{"compound": "trigonal magnesium cadmium sulfide MgCd2S3", "space_group": "P-3m1", "method": "r2SCAN meta-GGA", "minimum optical phonon frequency ω_min at the Γ point (imaginary modes negative) [cm-1]": 78.12, "orientation-averaged linear thermal expansion coefficient α_L(300 K) [ppm/°C]": 16.84, "basal-plane linear expansion coefficient α_⊥ at room temperature [ppm/°C]": 16.57, "linear expansion coefficient α_∥c at room temperature [ppm/°C]": 17.39, "heat-capacity-weighted average of the mode Grüneisen parameters at room temperature": 2.067, "heat capacity C_p at room temperature [J/(mol K)]": 144.90}
{"compound": "NiSn with Au substituted for 4 of the 10 Ni atoms and Ga for 4 of the 10 Sn atoms", "method": "r2SCAN meta-GGA", "ΔV/V on formation from the elements [%]": -6.00, "ΔH_f [eV/atom]": -0.248, "formation energy relative to competing phases [eV/atom]": 0.045}
{"compound": "zinc-blende BeSe", "method": "DFT (PBEsol)", "orientation-averaged linear thermal expansion coefficient α_L(300 K) [ppm/°C]": 6.846, "heat-capacity-weighted average of the mode Grüneisen parameters at room temperature": 0.850, "heat capacity C_p at room temperature [J/(mol K)]": 39.52, "absolute entropy at 298.15 K [J/(mol K)]": 43.20}
{"compound": "Pd5PtBi2", "space_group": "Pbam", "method": "r2SCAN meta-GGA", "E_hull [meV atom⁻¹]": 51, "crystal binding energy relative to isolated atoms [eV/atom]": 4.02, "D(E_F) [per eV per atom]": 0.93, "bare Sommerfeld coefficient [mJ/(mol K²)]": 17.60, "density [g/cm3]": 13.74, "formation enthalpy with spin-orbit coupling [eV/atom]": -0.112}
{"compound": "orthorhombic Si3NbO8", "space_group": "Cmmm", "method": "PBEsol+DMFT", "Sommerfeld coefficient γ [mJ/(mol K²)]": 3.70}
{"compound": "monoclinic zinc cobalt oxide ZnCo2O4", "space_group": "P2/m", "method": "r2SCAN, quasi-harmonic to first order, at constant pressure, with the electrons' part, if any", "C_P (r²SCAN, T = 300 K) [J/(mol K)]": 128.1}
{"compound": "Ca3N2", "space_group": "C2/m", "method": "r2SCAN meta-GGA", "molar heat capacity at constant volume at 50 K [J/(mol K)]": 17.0, "molar heat capacity at constant volume at 100 K [J/(mol K)]": 50.5, "molar heat capacity at constant volume at 200 K [J/(mol K)]": 91.5, "molar heat capacity at constant volume at 298 K [J/(mol K)]": 107.0, "molar heat capacity at constant volume at 600 K [J/(mol K)]": 120.0, "molar heat capacity at constant volume at 1000 K [J/(mol K)]": 123.0, "measured": "Ca3N2 (Ia-3): heat capacity 113 J/(mol K) (single crystal, 298 K)"}
{"compound": "tetragonal lanthanum cobalt iridium germanide La4CoIr3Ge4", "space_group": "I-42m", "method": "PBEsol+DMFT", "Sommerfeld coefficient γ [mJ/(mol K²)]": 38.76}
{"compound": "tetragonal Sc-Ag-Al compound Sc2AgAl2", "space_group": "P4/mbm", "method": "r2SCAN meta-GGA", "E_hull [meV atom⁻¹]": 49, "crystal binding energy relative to isolated atoms [eV/atom]": 4.01, "D(E_F) [per eV per atom]": 0.69, "bare Sommerfeld coefficient [mJ/(mol K²)]": 8.10, "density [g/cm3]": 4.26}
{"compound": "orthorhombic Lu-Ni-Al compound LuNiAl2", "space_group": "Cmcm", "method": "r2SCAN meta-GGA", "E_hull [meV atom⁻¹]": 0.0, "crystal binding energy relative to isolated atoms [eV/atom]": 4.72, "D(E_F) [per eV per atom]": 0.37, "bare Sommerfeld coefficient [mJ/(mol K²)]": 3.48, "density [g/cm3]": 7.13}
{"compound": "hexagonal uranium rhodium silicide URh6Si4", "space_group": "P-6m2", "method": "r2SCAN meta-GGA", "E_hull [meV atom⁻¹]": 0.0, "crystal binding energy relative to isolated atoms [eV/atom]": 6.12, "D(E_F) [per eV per atom]": 0.33, "bare Sommerfeld coefficient [mJ/(mol K²)]": 8.5, "density [g/cm3]": 10.1, "formation enthalpy with spin-orbit coupling [eV/atom]": -0.961}
{"compound": "K8BaSe6", "space_group": "I-42m", "method": "r2SCAN+rVV10", "E_hull [meV atom⁻¹]": 27, "crystal binding energy relative to isolated atoms [eV/atom]": 3.09, "D(E_F) [per eV per atom]": 0.24, "bare Sommerfeld coefficient [mJ/(mol K²)]": 8.7, "density [g/cm3]": 3.27}